| Formula | Symmetry | Theory | Result |
|---|---|---|---|
| Ir2NaO6 | P-31m | r2SCAN meta-GGA | unit-cell volume 116.8 Å³; number of formula units Z 1 |
| BaInZn2 | R3m | r2SCAN meta-GGA | unit-cell volume (hexagonal axes, Z = 3) 327.8 Å³ |
| H8SrY2 | P4/mmm | DFT (PBEsol) | unit-cell volume 157.6 Å³; number of formula units Z 1 |
| GeO2 | I41/amd | MACE-MPA-0 (machine-learned potential) | unit-cell volume (12 atoms) 256.4 Å³ |
| In3AuAs4 | I-42m | r2SCAN meta-GGA | unit-cell volume (Z = 2) 439.4 Å³ |
| Al3Au4 | I4/mmm | PET-OMat-S (machine-learned potential) | unit-cell volume (Z = 2) 237.0 Å³; volume per atom 16.93 Å³ |
| BaPt | Pnma | r2SCAN meta-GGA | unit-cell volume 236.2 Å³; number of formula units Z 4; volume per atom 29.52 Å³ |
| Ca7Cu16MgS16 | P-3m1 | r²SCANh | unit-cell volume (Z = 1) 679.2 Å³ |
| Lu3GaAlN5 | I4mm | PET-OMat-S (machine-learned potential) | unit-cell volume (Z = 2) 242.1 Å³ |
| RbTl4F5 | I4/m | r2SCAN meta-GGA | unit-cell volume (Z = 2) 435.4 Å³ |
| NiIr | P4/mmm | DFT (PBEsol) | unit-cell volume 24.59 Å³; number of formula units Z 1 |
| spinel S4Sc2Zn | - | vdW-DF2 | unit-cell volume 1239 Å³; number of formula units Z 8; volume per atom 22.12 Å³ |
| Ge2NbSi6Ti2Zr | C222 | r²SCAN+D3(BJ)-ATM | unit-cell volume (Z = 2) 361.0 Å³ |
| epsilon-InSe | P-6m2 | DFT-LDA | unit-cell volume 223.1 Å³; number of formula units Z 4 |
| hcp Fe | - | DFT (PBE) | unit-cell volume 20.40 Å³; number of atoms in the cell 2 |
| Na4Dy3TmSe8 | R-3m | r²SCAN+rVV10 | unit-cell volume (hexagonal axes, Z = 3) 1192 Å³ |
| FeTi4 | I4/m | r²SCAN-L | unit-cell volume (10 atoms) 153.4 Å³ |
| ordered In0.5Al0.5Si | P4/mmm | SCAN | unit-cell volume 73.45 Å³; number of atoms in the cell 4 |
| In2GaSe3 | Cm | PET-OMat-S+D3(BJ) (machine-learned potential) | unit-cell volume (24 atoms) 663.6 Å³; volume per atom 27.65 Å³ |
| alpha-O5SV | - | r²SCAN+U+rVV10 | unit-cell volume 153.7 Å³; number of formula units Z 2 |
| NbWNiAl3 | R3m | DFT (PBEsol) | unit-cell volume (hexagonal axes) 252.8 Å³; number of formula units Z 3 |
| Al2CdW | I4/mmm | HSE06 hybrid DFT | unit-cell volume 129.9 Å³; number of formula units Z 2 |
| Al2Zn | P-3m1 | r2SCAN meta-GGA | unit-cell volume (3 atoms) 46.56 Å³; volume per atom 15.52 Å³ |
| CsAuI2Cl | I4/mmm | r2SCAN meta-GGA | unit-cell volume 776.6 Å³; number of formula units Z 4; volume per atom 38.83 Å³ |